formula, symmetry, method, result
SrNbSbO6, P-31c, r2SCAN shifted to the HSE06 gap, direct-transition absorption onset at α = 1 × 10⁴ cm⁻¹ 4.85 eV; calculated offset of the absorption onset above the band gap 0.42 eV; direct-transition absorption onset at α = 10 × 10⁴ cm⁻¹ 5.21 eV; direct contribution to the absorption coefficient at 589 nm 0.00 per μm; η_max of an ideal 0.5 μm thick solar cell (direct transitions only) 0.0 %
Ru(0001) bonded to ScPO₄(100), -, r2SCAN+rVV10, film–substrate separation 2.05 Å